Simulation summary

Task: estimate the DFT (PBEsol) result for Pb substituting for In (6-fold site) in Ba2In2O5 (space group Ima2) (1 in 8) (remark: doubtful).
Answer: net spin moment of the cell 0.095 μB and largest spin moment on one atom 0.016 μB

Task: estimate the PBEsol+SOC result for a Cr dopant on a Ta site in Ta2O5 (tantala) (space group Cmmm) (substituted fraction x = 1/8).
Answer: net spin moment of the cell 1 μB, largest spin moment on one atom 1.017 μB and largest orbital moment on one atom, in size 0.022 μB